Calculated properties

When NiIrO$_{4}$ in Cmmm, #65 is calculated with r2SCAN+DMFT at 600 K with no U on the anions, paramagnetic, from the conductivity under 0.5 eV, the plasma energy of the conductivity under 0.5 eV by DMFT is 2.70 eV.